Simulation summary

formula & space group & case & theory & remark & conduction-band effective mass [m_0] \\
\hline
monoclinic CuMn$_{5}$O$_{12}$ & C2/m & - & r2SCAN+U+rVV10 & - & 5.30 \\
rhombohedral CaLa$_{2}$TiO$_{6}$ & R3 & - & EV93 & doubtful & 3.34 \\
tetragonal LiPbBiF$_{8}$ & I$\bar{4}$ & - & r2SCAN meta-GGA & - & 7.20 \\
monoclinic KGdPdO$_{3}$ & C2/m & - & r2SCAN meta-GGA & - & 0.54 \\
NdOsH5 & Cmcm & - & r2SCAN meta-GGA & - & 0.74 \\
rhombohedral Na$_{4}$ZnP$_{2}$ & R$\bar{3}$m & - & SOGGA & - & 0.20 \\
hexagonal NaNbSe$_{2}$ & P6$_{3}$/mmc & - & r2SCAN meta-GGA & - & 0.62 \\
monoclinic RbTlPdF$_{3}$Br & Pm & - & GAM & doubtful & 1.38 \\
monoclinic Gd$_{2}$W$_{4}$O$_{15}$ & P2$_{1}$/c & - & r2SCAN meta-GGA & - & 8.30 \\
BaCaZnSe3 & Cm & - & r2SCAN meta-GGA & doubtful & 0.27 \\
tetragonal K$_{4}$GeBr$_{6}$ & P4/mnc & - & r2SCAN+rVV10 & - & 3.30 \\
CsF3 & R-3m & - & WC & doubtful & 1.89 \\
monoclinic Rb$_{2}$Ag$_{2}$ThS$_{4}$ & C2/m & - & DFT (PBEsol) & - & 0.59 \\
triclinic PbSnSe$_{2}$ & P$\bar{1}$ & - & DFT-LDA & - & 0.24 \\
cubic NaAg$_{2}$AlF$_{6}$ & Fm$\bar{3}$m & - & MS-B86bl & - & 0.50 \\
cubic Hg$_{3}$Te$_{2}$Cl$_{2}$ & I2$_{1}$3 & - & r2SCAN+rVV10 & - & 0.49 \\
cubic AgFeCr$_{4}$Se$_{8}$ & F$\bar{4}$3m & - & r2SCAN meta-GGA & - & 4.50 \\
monoclinic C$_{12}$H$_{10}$Hg & P2$_{1}$/c & - & r2SCAN+rVV10 & - & 1.40 \\
BaMn2Bi2 & I4/mmm & - & r2SCAN+rVV10 & - & 0.40 \\
tetragonal LiCuPdCl$_{6}$ & P4$_{2}$nm & - & r2SCAN meta-GGA & - & 0.78 \\
trigonal Cs$_{6}$OSe$_{2}$ & P$\bar{3}$m1 & under 0.5 GPa pressure & DFT-LDA & - & 0.29 \\
bertrandite (Be$_{4}$Si$_{2}$O$_{7}$(OH)$_{2}$) & - & - & r2SCAN meta-GGA & - & 0.53 \\
monoclinic Sr$_{3}$PdIrO$_{6}$ & C2/c & - & r2SCAN meta-GGA & - & 22.00 \\
rhombohedral lanthanum fluoride selenide & R$\bar{3}$m & - & DFT (PBEsol) & - & 0.80 \\
monoclinic ordered K$_{0.5}$Na$_{1.5}$AgP & Pm & - & r2SCAN meta-GGA & - & 0.29 \\
monoclinic Lu$_{3}$InC$_{2}$F$_{4}$ & Cm & - & r2SCAN+D3(BJ) & - & 0.51 \\
ScSbS2 & P1 & - & rev-vdW-DF2 & - & 0.57 \\
monoclinic KLiMgS$_{2}$ & C2/m & - & r2SCAN meta-GGA & - & 0.40 \\
monoclinic ordered In$_{0.125}$Al$_{0.875}$As$_{0.875}$P$_{0.125}$ & Cm & under 8 GPa pressure & DFT (PBEsol) & doubtful & 0.31 \\
rhombohedral KRhSe$_{2}$ & R$\bar{3}$m & +2% [0001] uniaxial strain & mBJ & - & 0.44 \\
rhombohedral Rb$_{2}$KAu$_{3}$Bi$_{2}$ & R$\bar{3}$m & - & HSE06 hybrid DFT & - & 0.37 \\
orthorhombic CsTlCuF$_{6}$ & Imma & - & r2SCAN meta-GGA & - & 1.70 \\